First-principles data

## InBPSb [R3m, #160]
DFT (LDA) results
conventional cell volume (hexagonal axes): 484.7 Å³
number of atoms in the cell: 24

## Ag<sub>2</sub>MgY<sub>3</sub> [P4/mmm, #123]
DFT (r2SCAN) results
cell volume (6 atoms): 150.8 Å³

## BaBi3 [C2/m]
MACE-MPA-0 (machine-learned potential) results
unit-cell volume: 617.4 Å³
number of formula units Z: 4

## InGaCa [P6<sub>3</sub>/mmc, #194]
SevenNet-l3i5 (machine-learned potential) results
cell volume V: 302.0 Å³
number of formula units Z: 4
volume per atom: 25.17 Å³

## MgAs2 [I4122]
DFT (PBEsol) results
cell volume: 284.3 Å³
number of atoms in the cell: 12

## Li2Se [C2/m]
DFT (r2SCAN) results
volume of the unit cell: 542.4 Å³
number of atoms in the cell: 30

## Ta<sub>2</sub>O<sub>5</sub> [Pmmn, #59]
DFT (PBE) results
cell volume V: 198.4 Å³
number of atoms in the cell: 14

## AlF<sub>3</sub> [Pm-3m, #221]
r²SCAN+rVV10 results
volume of the conventional unit cell (Z = 1): 46.20 Å³

## LuGa2AlO6 [Cm]
DFT (PBE) results
unit cell volume (20 atoms): 235.9 Å³

## Al2InGaO6 [P-3m1, No. 164]
DFT (PBEsol) results
cell volume: 102.6 Å³
number of formula units Z: 1

## Al
AM05 results
cell volume V (4 atoms): 64.32 Å³

## NbTaN<sub>2</sub> [Pc, #7]
DFT (PBEsol) results
volume of the unit cell: 85.22 Å³
number of formula units Z: 2
volume per atom: 10.65 Å³

## Rb2Li2OBr2 [I4/mmm]
DFT (PBEsol) results
cell volume V (14 atoms): 329.4 Å³

## NbNaO<sub>3</sub> [R3m, #160]
DFT (PBE) results
cell volume V (hexagonal axes, Z = 3): 191.0 Å³

## AlCsSiS<sub>4</sub> [I-4, #82]
r²SCAN+rVV10 results
cell volume V: 382.2 Å³
number of formula units Z: 2

## ZnCaOS [P6<sub>3</sub>mc, #186]
DFT (PBE) results
conventional cell volume (8 atoms): 141.7 Å³

## Ga2NCl [P3m1]
rVV10 results
unit cell volume (Z = 4): 319.7 Å³

## AlRbSe<sub>2</sub> [I4/mcm, #140]
DFT (PBEsol) results
cell volume V: 436.5 Å³
number of atoms in the cell: 16

## ordered InGaTe<sub>2.5</sub>S<sub>0.5</sub> [Cm, #8]
rev-vdW-DF2 results
volume of the unit cell: 616.7 Å³
number of atoms in the cell: 20

## PtNiGe [Pmn21]
DFT (PBEsol) results
unit cell volume (Z = 4): 166.4 Å³

## Al5Ga3B2As10 [R3m]
GFN1-xTB (tight binding) results
cell volume V (hexagonal axes): 1260 Å³
number of formula units Z: 3

## Ti4SiO [P2/m]
DFT (LDA) results
cell volume: 80.69 Å³
number of atoms in the cell: 6

## PbCdSe<sub>2</sub> [P-4m2, #115]
DFT (PBE) results
volume of the conventional unit cell: 139.7 Å³
number of atoms in the cell: 4

## La2YFe2RuSi6 [C2/m]
hybrid DFT (HSE06) results
unit cell volume: 424.4 Å³
number of formula units Z: 2

## InAlTe2 [I-42d]
r²SCAN+rVV10 results
conventional cell volume: 525.8 Å³
number of formula units Z: 4

## LuLa3O [Pm-3m]
SevenNet-l3i5 (machine-learned potential) results
unit cell volume (Z = 1): 136.8 Å³

## Ir<sub>4</sub>Mn<sub>3</sub>Ti [Cmmm, #65]
SCAN results
unit cell volume: 218.2 Å³
number of formula units Z: 2

## CrMgN<sub>2</sub> [R-3m, #166]
DFT (r2SCAN) results
cell volume V (hexagonal axes): 110.4 Å³
number of atoms in the cell: 12

## Na2SeO [P31m]
DFT (PBE) results
volume of the unit cell (12 atoms): 242.0 Å³

## HfSe<sub>2</sub> [Pca2<sub>1</sub>, #29]
MACE-MPA-0 (machine-learned potential) results
conventional cell volume (12 atoms): 276.6 Å³

## AsSO5 [P-1]
DFT (r2SCAN) results
volume of the conventional unit cell (14 atoms): 171.1 Å³

## NiPt<sub>5</sub>Mn<sub>6</sub> [Pmmm, #47]
PET-OMat-S (machine-learned potential) results
unit cell volume (Z = 1): 174.8 Å³